DFT results

Gd5Mo2O12 [P1, no. 1] / r2SCAN+U and HSE06 / largest longitudinal e: 0.29 C/m² / largest longitudinal d: 2.2 pC/N / largest shear d: 4.2 pC/N / size of hydrostatic d: 1.3 pC/N / largest longitudinal g: 13.7 mV m/N / largest thickness coupling k2: 0.3 %
alpha-BaCu2Se2, (001) surface plane, film 10.6 angstroms in thickness / PBEsol (remark: doubtful: this method may have relaxed the cell to another structure than the given one) / surface electron affinity: 2.2 eV
F7Mn6O5 [P1, no. 1] / HSE06 / sizes of the largest moments within atomic spheres (Mn): 4.05 μB / sizes of the largest moments within atomic spheres (F): 0.13 μB
Ca2O4Rh [I4_1/acd, no. 142] / r2SCAN / formation energy: -2.2 eV per atom
BaCuZn2 [R-3m] / MACE-MPA-0 (machine-learned potential) / bulk modulus: 41 GPa
AlHfIrMn [I-4m2, no. 119] / r2SCAN / nearest neighbours (Hf–Ir): 2.74 Å / nearest neighbours (Hf–Mn): 2.74 Å / nearest neighbours (Mn–Al): 2.74 Å
BSeF [Pm] / r2SCAN+SOC / valence spin splitting: 11 meV / valence spin splitting coefficient α: 0.40 eV Å / conduction spin splitting: 0.00 meV
SmEuCuS3 [Pnma] / r2SCAN / elastic constant (C11): 119 GPa / elastic constant (C12): 26.7 GPa / elastic constant (C13): 39.4 GPa / elastic constant (C22): 137 GPa / elastic constant (C23): 36.4 GPa / elastic constant (C33): 79.1 GPa